Crystal & Space group & Case & Functional & Remark & Computed bandgap energy [eV] \\
\hline
SrAl$_{2}$C$_{2}$ & P$\bar{3}$m1, #164 & (0001) biaxial strain, ε = -0.5% & HSE06 & - & 1.1 \\
CH$_{3}$SiNO & Pnma, #62 & (001) biaxial strain, ε = -2% & RS-DDH & - & 9.2 \\
FeNbF$_{6}$ & Fm$\bar{3}$m, #225 & 3 GPa & GGA-PBEsol & - & 0.0 \\
Hf$_{4}$TiSSe$_{9}$ & Cm, #8 & - & rev-vdW-DF2 & doubtful: the gap is so narrow that the bands may be crossed or inverted & 0.0 \\
KNaAgPS$_{4}$ & I$\bar{4}$, #82 & - & HSE06 & - & 3.2 \\
MgCo6GaC2 & Fm-3m & +1.5% uniaxial strain along [111] & GGA-PBEsol & - & 0.0 \\
Cs$_{2}$PdF$_{6}$ & Fm$\bar{3}$m, #225 & - & r²SCAN & - & 2.8 \\
In$_{2}$Al$_{3}$AsP$_{4}$ & R3m, #160 & (0001) biaxial strain, ε = -0.8% & WC & - & 0.7 \\